Computed values

DFT (r2SCAN) run on trigonal MgZn2P2 in P-3m1, No. 164 finished: unit-cell volume (5 atoms) = 86.35 Å³, volume per atom = 17.27 Å³
WC run on triclinic ZnScInSSe3 in P1, No. 1 finished: volume of the unit cell (Z = 1) = 180.3 Å³
PET-OMat-S (machine-learned potential) run on cubic RhPSe in P2_13, No. 198 finished: conventional cell volume (12 atoms) = 199.6 Å³
DFT (PBE) run on cubic UCo in I2_13, No. 199 finished: unit cell volume (16 atoms) = 251.0 Å³, volume per atom = 15.69 Å³
DFT (r2SCAN) run on rock-salt zinc telluride finished: cell volume V (Z = 4) = 187.1 Å³
MACE-MPA-0 (machine-learned potential) run on Pb2CdSeSTe in Cm finished: volume of the unit cell = 687.8 Å³, number of atoms in the cell = 24
DFT (PBEsol) run on tetragonal BaCaTi2O6 in I-42m, No. 121 finished: conventional cell volume (20 atoms) = 237.2 Å³
DFT (r2SCAN) run on trigonal PbSiTeO6 in P312, No. 149 finished: unit cell volume = 117.7 Å³, number of formula units Z = 1
DFT (r2SCAN) run on InAlSb2 in Pmn21 finished: cell volume = 257.1 Å³, number of formula units Z = 2
r2SCAN-L run on orthorhombic Ti5Ir in Cmmm, No. 65 finished: volume of the unit cell = 195.2 Å³, number of formula units Z = 2
vdW-DF2 run on cubic Cs2NaAlCl6 in Fm-3m, No. 225 finished: volume of the conventional unit cell = 1151 Å³, number of atoms in the cell = 40
DFT-LDA run on InGa2AlSb4 in Cm finished: unit cell volume = 475.9 Å³, number of atoms in the cell = 16, volume per atom = 29.74 Å³